With r2SCAN, we obtain for AlMgLiF6 (space group P321, #150) (remark: signs depend on the cell's orientation) a Pockels coefficient (r41) of -0.08 pm/V and a Pockels coefficient (r11) of 0.01 pm/V.
With r2SCAN and r2SCAN+rVV10, we obtain for DyCsSiS4 (space group P212121, #19) (remark: signs depend on the cell's orientation) a Pockels coefficient (r52) of 0.70 pm/V, a Pockels coefficient (r63) of 0.30 pm/V and a Pockels coefficient (r41) of 0.26 pm/V.
With r2SCAN, we obtain for YMgCuP2 (space group P3m1) (remark: signs depend on the cell's orientation) a Pockels coefficient (r13) of -2.78 pm/V, a Pockels coefficient (r51) of -0.88 pm/V, a Pockels coefficient (r33) of -0.37 pm/V and a Pockels coefficient (r22) of -0.36 pm/V.
With r2SCAN and r2SCAN+rVV10, we obtain for In2SeS2 (space group I41md, #109) (remark: signs depend on the cell's orientation) a Pockels coefficient (r33) of -2.44 pm/V, a Pockels coefficient (r51) of -1.00 pm/V and a Pockels coefficient (r13) of 0.17 pm/V.